Computed values

Task: estimate the r2SCAN result for ε-NbN (P63/mmc).
Answer: resistivity–mean free path product along the worst axis 36.2 ×10⁻¹⁶ Ω m²

Q: What does r²SCAN+U give for AgCrF6Mg (P-31c, #163)?
A: The bulk-to-shear modulus ratio is 3.02, the longitudinal sound velocity is 4.49 km s⁻¹, the transverse wave speed cT is 2.15 km s⁻¹, the mean sound velocity vm is 2.42 km s⁻¹, the TD is 303 K and the minimum phonon thermal conductivity is 0.86 W/mK.

Q: What does r²SCAN with HSE06 band edges give for a F(O) center in orthorhombic cesium sulphate (Wyckoff 4c, x = 0.44, y = 0.25, z = 0.59, in the chemical potential limit that most favors the defect)?
A: The E_form at the VBM (q = +1) is -2.01 eV, the E_form at the VBM (q = 0) is 0.98 eV and the E_form at the VBM (q = -1) is 4.91 eV.

Task: estimate the PBEsol result for Cd4STe3 (P3m1, #156).
Answer: softest optical mode frequency at q = 0 (negative if unstable) 23.15 cm-1

Q: What does r2SCAN give for HgCd2O3 (R-3m) (remark: elastically unstable)?
A: The ρ is 8.68 g/cm^3.

Q: What does r2SCAN give for La3Pt6Zn2 (Im-3m, #229)?
A: The number of electrons outside the atoms per formula unit is 0.07.

Task: estimate the r2SCAN result for Ge4Pd2Pt (R-3m, #166).
Answer: enthalpy of formation -0.29 eV atom⁻¹

Q: What does r2SCAN give for K3O3PS (R3c, #161)?
A: The atomic volume is 20.3 Å^3/atom.

Q: What does r²SCAN+rVV10 give for At2Sn2Te (R-3m, #166)?
A: The computed bandgap is 0.68 eV.

Q: What does HSE06 give for CsSCN (caesium thiocyanate) (Pnma, #62)?
A: The enthalpy of formation is -0.46 eV atom⁻¹.
As measured, it has a formation enthalpy of -50 kcal/mol (298 K, thiocyanate).

Q: What does r2SCAN give for Na3Ir(NO2)6 (sodium hexanitritoiridate(III)) (R-3m, #166)?
A: The computed direct gap Eg^dir is 3.01 eV and the computed band-gap energy (incl. SOC) is 2.95 eV.

Task: estimate the PET-OMAD-S (machine-learned potential) result for Ge4N3P5 (R3, #146).
Answer: bulk modulus B 93 GPa

Q: What does r²SCAN+rVV10 give for CaCoH6Na (F-43m, #216)?
A: The computed Eg^dir is 2.454 eV.

Task: estimate the r²SCAN+rVV10 result for the (0001) surface of TlDyTe2 (R-3m) (ending in half a plane of Tl over Te).
Answer: shift of the outer Tl atoms toward the vacuum, relative to the slab midplane -0.38 Å

Q: What does r²SCAN+rVV10 give for the S4SbTl3 (0 0 1) surface (P-1, #2) (terminated by Tl over S)?
A: The shift of the outer Tl atoms toward the vacuum, relative to the slab midplane is -0.33 Å.

Task: estimate the vdW-DF3-opt1 result for a Cd(Zn) center in La4Pt3Zn (Pmm2, #25) (sublattice concentration 1/4).
Answer: density of electronic states g(E) within roughly 0.4 eV on either side of the Fermi level 0.810 states/eV per atom

Task: estimate the r2SCAN result for Br2GeI2Rb2 (I4/mmm, #139).
Answer: enthalpy of formation -1.40 eV atom⁻¹

Task: estimate the r²SCAN+rVV10 result for As3GeMgRh6 (P-6m2, #187).
Answer: enthalpy of formation -0.60 eV atom⁻¹

Task: estimate the r2SCAN result for Al2NpPd5 (I4/mmm, #139).
Answer: resistivity–mean free path product along the worst axis 41.0 ×10⁻¹⁶ Ω m²

Q: What does r2SCAN give for LaPSc (P4/nmm, #129)?
A: The nearest-neighbour Sc–P distance is 2.79 Å and the nearest-neighbour La–P distance is 3.11 Å.

Task: estimate the r2SCAN result for AuPt4Se8 (F-43m, #216).
Answer: 5d orbital population per Pt atom (occupied states) 8.5, centroid of the occupied Pt 5d PDOS (EF = 0) -4.66 eV, 5d orbital population per Au atom (occupied states) 9.6, centroid of the occupied Au 5d PDOS (EF = 0) -4.50 eV, 4p orbital population per Se atom (occupied states) 4.3 and centroid of the occupied Se 4p PDOS (EF = 0) -4.40 eV

Q: What does r2SCAN give for BaSrAg2Zn2 (P-3m1)?
A: The reflectivity for light of wavelength 450 nm is 68 %, the reflectivity for light of wavelength 550 nm is 67 %, the reflectivity for light of wavelength 633 nm is 66 % and the reflectivity for light of wavelength 650 nm is 66 %.

Q: What does HSE06 give for CaF6LiV (P312, #149)?
A: The computed direct gap Eg^dir is 3.73 eV.

Q: What does HSE06 give for BaMgTaN3 (Cmcm)?
A: The high-frequency dielectric constant ε∞ is 6.06, the optical refractive index is 2.46, the optical birefringence is 0.216, the normal-incidence reflectance below the band gap is 0.178 and the electronic part of the polarisability (αel) is 13.2 Å³ per formula unit.